DFT results

At the r²SCAN level, CaLa3C (No. 14) shows a DOS at the Fermi level of 0.65 per eV per atom.

At the r2SCAN+rVV10 level, Ba2PdS3 (No. 71) shows a N_5d(EF) of Ba in states/(eV·Ba atom) of 0.055, a N_4d(EF) of Pd in states/(eV·Pd atom) of 0.59 and a N_3p(EF) of S in states/(eV·S atom) of 0.36.

According to r2SCAN+U+rVV10, cesium tetrachloromanganate(II) (Cs2MnCl4) (No. 11) has an effective mass of electrons along the crystallographic b axis of 0.60 m₀, an effective mass of electrons at an angle of 14° to [101] of 0.68 m₀ and an effective mass of electrons at an angle of 7° to [10−1] of 0.79 m₀.

At the r²SCAN level, Sr2EuMgSi2O8 (No. 13) shows a modulus of rigidity of 64 GPa and a Young's modulus of elasticity of 161 GPa.

At the r2SCAN+rVV10 level, telluronevskite (Bi3TeSe2) (P-3m1) (remark: metallic, and in good metals electrons carry most of the heat) shows a Pugh ratio (K/G) of 1.77, a longitudinal wave velocity of 2.73 km/s, a shear sound velocity of 1.55 km/s, a mean sound speed of 1.72 km/s, a Debye temperature θD of 162 K and a glass limit of κ_lat of 0.32 W/mK.

According to PBEsol, TaTiCo6 (No. 25) ((001)-plane biaxial strain: -1%) has a magnetic moment per atom of 0.56 μB per atom.

According to r²SCAN, ErVB4 (No. 55) has a lightness (L*) of 74, a CIE 1976 a* coordinate of -1, a b* value of 1 and a CIELAB chroma C* of 1.

At the r²SCAN level, NiRh4CuGa2 (No. 123) (remark: metallic, and in good metals electrons carry most of the heat) shows a Pugh ratio (K/G) of 2.50, a longitudinal wave velocity of 5.59 km/s, a shear sound velocity of 2.86 km/s, a mean sound speed of 3.20 km/s, a Debye temperature θD of 405 K and a glass limit of κ_lat of 1.1 W/mK.

At the PBEsol level, B3N2P (No. 119) (at p = 10 GPa) (remark: without LO-TO splitting) shows a highest optical phonon frequency at Γ of 1068 1/cm.

At the r²SCAN level, the (0001) facet of LuScZrWRu4 (No. 160) shows an E_surf of 2.22 J/m2.

According to r²SCAN, a neutral Re vacancy in GdRe4Si2 (Pnnm) (site 4g at 0.15 0.39 0, Re-rich) has an unrelaxed formation energy E_f of 3.36 eV and a change in total magnetic moment of 0.1 μ_B.

At the r²SCAN level, Sr2CuZnO2Se2 (No. 156) shows a vibrational Helmholtz free energy at 50 K of 36 meV per atom, a vibrational Helmholtz free energy at 100 K of 32 meV per atom, a vibrational Helmholtz free energy at 200 K of 13 meV per atom, a vibrational Helmholtz free energy at 298 K of -17 meV per atom, a vibrational Helmholtz free energy at 600 K of -148 meV per atom and a vibrational Helmholtz free energy at 1000 K of -381 meV per atom.

According to PET-OMAD-S (machine-learned potential), Zr2ScFe2Cu (No. 107) ((110)-plane biaxial strain: +3.6%) has a ΔE vs. the undeformed cell of 27.52 meV per atom and an average of the two in-plane principal stresses (tension taken as positive) of 7.650 GPa.

At the phonons at Γ and the response to a field (r2SCAN+rVV10) level, Mo2TeSe3 (Pbcm) (temperature: 300, bands: hse06, carriers: electrons, doping: 19) shows a static dielectric constant used in AMSET of 14.1 and an effective POP energy of 31 meV.

According to r²SCAN, Ba2RhPdIn6 (Immm) has a bare intraband plasma frequency ħω_p of 2.62 eV, a minimum unscreened ħω_p over polarizations of 2.56 eV, a lowest volume plasmon energy Ep of 10.63 eV, a plasmonic quality factor −ε1/ε2 at 633 nm of 0.25, a solar absorptivity of the opaque material of 40 % and a VLT (10 nm film) of 22 %.

According to r²SCAN, Ti3Pd4Zn4 (Immm) has a Drude plasma frequency of 2.93 eV, a root-mean-square Fermi velocity of 4.89 ×10⁵ m/s, a product of resistivity and mean free path of 30.7 ×10⁻¹⁶ Ω m², a lowest plasma frequency ωp of 0.83 eV, a largest intraband plasma frequency of 3.62 eV and a figure of merit ρλ along the optimal transport axis of 21.2 ×10⁻¹⁶ Ω m².